r2SCAN meta-GGA run on Al1 Dy3 Ni1 S7 [P6₃, no. 173] finished: heat capacity at 50 K and constant volume = 70 J/(mol K), heat capacity at 100 K and constant volume = 158 J/(mol K), heat capacity at 200 K and constant volume = 242 J/(mol K), heat capacity at 298 K and constant volume = 270 J/(mol K), heat capacity at 600 K and constant volume = 292 J/(mol K), heat capacity at 1000 K and constant volume = 296 J/(mol K)
r2SCAN meta-GGA run on Ag2 Y2 Zn3 [C2/m, no. 12] finished: energy above hull (E_hull) = 58 meV per atom, atomization energy per atom = 2.95 eV atom⁻¹, DOS at the Fermi level = 0.49 per eV per atom, unrenormalized Sommerfeld coefficient γ_0 = 8.12 mJ/(mol K²), crystal density = 7.08 g/cm^3
r2SCAN meta-GGA run on Ag5 Ca4 Mg1 [P4/mmm, no. 123] finished: energy above hull (E_hull) = 37 meV per atom, atomization energy per atom = 2.69 eV atom⁻¹, DOS at the Fermi level = 0.62 per eV per atom, unrenormalized Sommerfeld coefficient γ_0 = 14.7 mJ/(mol K²), crystal density = 5.09 g/cm^3
r²SCAN+rVV10 run on Bi1 Ca1 Co1 La2 [P4/mmm, no. 123] finished: energy above hull (E_hull) = 87 meV per atom, atomization energy per atom = 4.14 eV atom⁻¹, DOS at the Fermi level = 0.46 per eV per atom, unrenormalized Sommerfeld coefficient γ_0 = 5.45 mJ/(mol K²), crystal density = 6.79 g/cm^3, E_form (SOC) = -0.482 eV atom⁻¹
PBEsol+DMFT run on RhIn2 [P4/mmm] finished: electronic heat capacity coefficient = 3.624 mJ/(mol K²)
PBEsol+DMFT run on Co5 Ta3 Ti3 W1 [Imm2, no. 44] finished: electronic heat capacity coefficient = 46.10 mJ/(mol K²)
PBEsol, harmonic run on Ge4 Hf4 Nb1 [Pnma, no. 62], element: Ge finished: ratio of upper to lower edge frequency of the lowest phonon band gap (PBEsol, 1 if no gap) = 1.05, zero-point vibrational energy calculated with PBEsol = 30.4 meV per atom, PBEsol vibrational entropy S_vib at 298 K = 304.2 J/(mol K), PBEsol germanium phonon band center = 196 cm^-1, Ge-sublattice mean force constant with the PBEsol functional = 179 N/m, single-axis r.m.s. vibration amplitude of germanium at 0 K calculated with the PBEsol functional = 0.037 Å
r2SCAN meta-GGA run on Y3PtIn3Sn2 [P-62m] finished: energy above hull (E_hull) = 24 meV per atom, atomization energy per atom = 4.32 eV atom⁻¹, DOS at the Fermi level = 0.49 per eV per atom, unrenormalized Sommerfeld coefficient γ_0 = 10.44 mJ/(mol K²), crystal density = 7.90 g/cm^3, E_form (SOC) = -0.793 eV atom⁻¹
PBEsol+DMFT run on Fe3Al2Sn [P-3m1] finished: electronic heat capacity coefficient = 31.038 mJ/(mol K²)
r2SCAN meta-GGA run on Ag2 Cd1 Ge1 S4 [I4̄2m, no. 121] finished: heat capacity at 50 K and constant volume = 72.0 J/(mol K), heat capacity at 100 K and constant volume = 120.0 J/(mol K), heat capacity at 200 K and constant volume = 168.0 J/(mol K), heat capacity at 298 K and constant volume = 183.2 J/(mol K), heat capacity at 600 K and constant volume = 195.2 J/(mol K), heat capacity at 1000 K and constant volume = 197.6 J/(mol K)
r2SCAN meta-GGA run on ZrMn4Al8 [I4/mmm] finished: energy above hull (E_hull) = 33 meV per atom, atomization energy per atom = 3.99 eV atom⁻¹, DOS at the Fermi level = 0.48 per eV per atom, unrenormalized Sommerfeld coefficient γ_0 = 14.8 mJ/(mol K²), crystal density = 4.51 g/cm^3
PBEsol+DMFT run on Pd5 Sb1 Ti1 [P4/mmm, no. 123] finished: electronic heat capacity coefficient = 7.420 mJ/(mol K²)
PBEsol+DMFT run on Ni5Cu2 [C2/m] finished: electronic heat capacity coefficient = 95.13 mJ/(mol K²)
r2SCAN meta-GGA run on Ir5 Rh4 [Immm, no. 71] finished: energy above hull (E_hull) = 7 meV per atom, atomization energy per atom = 6.40 eV atom⁻¹, DOS at the Fermi level = 0.95 per eV per atom, unrenormalized Sommerfeld coefficient γ_0 = 20.25 mJ/(mol K²), crystal density = 18.11 g/cm^3, E_form (SOC) = -0.032 eV atom⁻¹
r2SCAN meta-GGA run on Ag1 Zn11 Zr1 [C2/m, no. 12] finished: energy above hull (E_hull) = 21 meV per atom, atomization energy per atom = 2.04 eV atom⁻¹, DOS at the Fermi level = 0.20 per eV per atom, unrenormalized Sommerfeld coefficient γ_0 = 6.0 mJ/(mol K²), crystal density = 7.85 g/cm^3
PET-MAD, harmonic, on a structure that the potential relaxed and DFT didn't run on NbSe [Pmc21] finished: upper-to-lower edge frequency ratio of the lowest phonon band gap (machine-learning potential, 1 if no gap) = 1, zero-point energy from a machine-learned potential = 31.8 meV per atom, vibrational entropy at 298 K from a machine-learning potential = 64.8 J/(mol K)
r2SCAN meta-GGA run on Al1 Hf1 Ir1 Ni1 [F4̄3m, no. 216] finished: energy above hull (E_hull) = 9 meV per atom, atomization energy per atom = 6.29 eV atom⁻¹, DOS at the Fermi level = 0.05 per eV per atom, unrenormalized Sommerfeld coefficient γ_0 = 0.44 mJ/(mol K²), crystal density = 12.75 g/cm^3, E_form (SOC) = -0.855 eV atom⁻¹
PET-OMAD-S (machine-learned potential) run on As1 B2 Sb1 [R3m, no. 160] finished: lowest q = 0 optical phonon frequency ν_opt (minus sign if imaginary) = 103.2 cm^-1, mean linear thermal expansivity at 300 K = 4.489 10⁻⁶/K, linear thermal expansion coefficient perpendicular to the c axis at 300 K = 6.198 10⁻⁶/K, linear expansion coefficient α_∥c at 300 K = 1.072 10⁻⁶/K, Grüneisen parameter at 300 K = 0.788, constant-pressure heat capacity at 300 K = 73.36 J/(mol K)
PBEsol+DMFT run on HfNbAu [P4/nmm] finished: electronic heat capacity coefficient = 6.219 mJ/(mol K²)
r2SCAN meta-GGA run on Fe1 Sc1 Si1 [Pnma, no. 62] finished: energy above hull (E_hull) = 0.0 meV per atom, atomization energy per atom = 5.06 eV atom⁻¹, DOS at the Fermi level = 0.41 per eV per atom, unrenormalized Sommerfeld coefficient γ_0 = 2.91 mJ/(mol K²), crystal density = 4.64 g/cm^3
PBEsol+DMFT run on Ni3 Pt4 W2 [C2/m, no. 12] finished: electronic heat capacity coefficient = 11.277 mJ/(mol K²)
PBEsol+DMFT run on Ir1 Ru3 Sc2 [R3̄m, no. 166] finished: electronic heat capacity coefficient = 14.550 mJ/(mol K²)
r²SCAN+U run on LaFe2SnO6 [P1] finished: vibrational entropy S_vib at T = 50 K = 15 J/(mol K), vibrational entropy S_vib at T = 100 K = 52 J/(mol K), vibrational entropy S_vib at T = 200 K = 136 J/(mol K), vibrational entropy S_vib at T = 298 K = 209 J/(mol K), vibrational entropy S_vib at T = 600 K = 362 J/(mol K), vibrational entropy S_vib at T = 1000 K = 485 J/(mol K)
PBEsol+DMFT run on C1 Cr1 Mo1 N1 [P3̄m1, no. 164] finished: electronic heat capacity coefficient = 4.240 mJ/(mol K²)
r2SCAN meta-GGA run on RhIr3Si4 [Pm] finished: energy above hull (E_hull) = 0.0 meV per atom, atomization energy per atom = 6.45 eV atom⁻¹, DOS at the Fermi level = 0.18 per eV per atom, unrenormalized Sommerfeld coefficient γ_0 = 3.36 mJ/(mol K²), crystal density = 11.77 g/cm^3, E_form (SOC) = -0.748 eV atom⁻¹
r2SCAN meta-GGA run on VFe [Pm-3m] finished: energy above hull (E_hull) = 55 meV per atom, atomization energy per atom = 4.72 eV atom⁻¹, DOS at the Fermi level = 0.81 per eV per atom, unrenormalized Sommerfeld coefficient γ_0 = 3.84 mJ/(mol K²), crystal density = 7.01 g/cm^3
r2SCAN meta-GGA run on ScCuSi2 [Cmcm] finished: energy above hull (E_hull) = 74 meV per atom, atomization energy per atom = 4.80 eV atom⁻¹, DOS at the Fermi level = 0.22 per eV per atom, unrenormalized Sommerfeld coefficient γ_0 = 2.04 mJ/(mol K²), crystal density = 4.44 g/cm^3
PBEsol+DMFT run on Al4 Co3 (112̄0) [R3m, no. 160], film 4.1 angstroms in thickness finished: electronic heat capacity coefficient = 108.29 mJ/(mol K²)
r2SCAN meta-GGA run on Au1 Pt3 Sc2 Si4 [P4̄m2, no. 115] finished: energy above hull (E_hull) = 50 meV per atom, atomization energy per atom = 5.59 eV atom⁻¹, DOS at the Fermi level = 0.36 per eV per atom, unrenormalized Sommerfeld coefficient γ_0 = 8.5 mJ/(mol K²), crystal density = 9.83 g/cm^3, E_form (SOC) = -0.874 eV atom⁻¹
PBEsol+DMFT run on Sc2FeAl4Sn2 [I4/mmm] finished: electronic heat capacity coefficient = 6.615 mJ/(mol K²)
r²SCAN, quasi-harmonic to first order, at constant pressure, with the electrons' part, if any run on Ba1 Ca2 Mg1 O8 Si2 [P3̄, no. 147] finished: heat capacity at constant pressure at 300 K (r2SCAN) = 256 J/(mol K)
r²SCAN+rVV10 run on B1 Co1 Sr1 [P4/nmm, no. 129] finished: energy above hull (E_hull) = 14 meV per atom, atomization energy per atom = 4.63 eV atom⁻¹, DOS at the Fermi level = 0.22 per eV per atom, unrenormalized Sommerfeld coefficient γ_0 = 1.59 mJ/(mol K²), crystal density = 4.55 g/cm^3